Compound & Symmetry & Method & Result \\
\hline
WScMg$_2$O$_6$ & C2/m, no. 12 & SevenNet-0 (machine-learned potential) & unit cell volume 230.0 Å³; number of formula units Z 2 \\
CaSr$_2$ & I4/mmm, no. 139 & r2SCAN meta-GGA & unit cell volume 311.9 Å³; number of formula units Z 2; volume per atom 51.99 Å³ \\
OsTl$_2$O$_2$Cl$_4$ & I4/mmm, no. 139 & r2SCAN+rVV10 & volume of the unit cell 419.2 Å³; number of atoms in the cell 18 \\
SnCd$_2$GeN$_4$ & I$\bar{4}$2m, no. 121 & r2SCAN meta-GGA & volume of the conventional unit cell 227.7 Å³; number of formula units Z 2 \\
AlTh$_2$H$_4$ & I4/mcm, no. 140 & r2SCAN+SOC & cell volume V 378.8 Å³; number of atoms in the cell 28 \\
RbHSe & P2$_1$/m, no. 11 & PBE0 & unit-cell volume (6 atoms) 180.7 Å³ \\
AlGa$_3$N$_2$P$_2$ & Cm, no. 8 & HSE06 hybrid DFT & unit cell volume 243.8 Å³; number of formula units Z 2 \\
Zr2CoNi & P21/m & HSE06 hybrid DFT & volume of the conventional unit cell 128.5 Å³; number of atoms in the cell 8 \\
Sn$_2$InAu$_3$ & P4mm, no. 99 & r2SCAN+rVV10 & volume of the unit cell 130.2 Å³; number of formula units Z 1 \\
Na$_2$RbP & Pmmn, no. 59 & r2SCAN+rVV10 & volume of the unit cell (Z = 2) 234.7 Å³ \\
PdAuCa$_2$ & Fm$\bar{3}$m, no. 225 & PET-OMat-S (machine-learned potential) & unit cell volume 373.1 Å³; number of atoms in the cell 16 \\
Sn$_2$AuPd$_5$ & Amm2, no. 38 & PET-OMat-S (machine-learned potential) & unit-cell volume 270.0 Å³; number of atoms in the cell 16 \\
cubic Na$_3$Sb & Fm$\bar{3}$m, no. 225 & GGA-PBE & volume of the conventional unit cell (Z = 4) 428.2 Å³ \\
Ni$_2$Co$_3$Pd$_2$ & R3m, no. 160 & r2SCAN meta-GGA & cell volume (hexagonal axes) 253.8 Å³; number of atoms in the cell 21; volume per atom 12.08 Å³ \\
ordered Cd$_{0.5}$Zn$_{0.5}$Te & Pmn2$_1$, no. 31 & Stillinger-Weber (force field) & unit-cell volume 248.3 Å³; number of atoms in the cell 8 \\
BaH$_2$Cl$_4$ & Fddd, no. 70 & r2SCAN+rVV10 & conventional cell volume (Z = 8) 1386 Å³ \\
Al$_5$Ru$_3$ & C2/m, no. 12 & PET-OMat-S (machine-learned potential) & unit-cell volume (Z = 2) 224.6 Å³ \\
Rb2Li2ZnCdSe4 & C222 & GGA-PBEsol & conventional cell volume 496.4 Å³; number of formula units Z 2; volume per atom 24.82 Å³ \\
MgCN$_2$ & R$\bar{3}$m, no. 166 & r2SCAN meta-GGA & conventional cell volume (hexagonal axes, Z = 3) 130.3 Å³ \\
GaIn$_3$N$_3$Sb & R3m, no. 160 & HSE06 hybrid DFT & volume of the conventional unit cell (hexagonal axes) 438.1 Å³; number of atoms in the cell 24 \\
Li$_2$GeSSe$_2$ & Cmc2$_1$, no. 36 & PET-OMAD-S (machine-learned potential) & volume of the unit cell (24 atoms) 533.6 Å³ \\
Ti$_2$SiSn & I$\bar{4}$m2, no. 119 & GGA-PBEsol & conventional cell volume 132.2 Å³; number of formula units Z 2 \\
GeSb$_2$O$_7$ & C2/c, no. 15 & r2SCAN meta-GGA & unit cell volume (40 atoms) 432.0 Å³; volume per atom 10.80 Å³ \\
cubic ZnS & - & r2SCAN+rVV10 & volume of the unit cell (Z = 4) 155.0 Å³ \\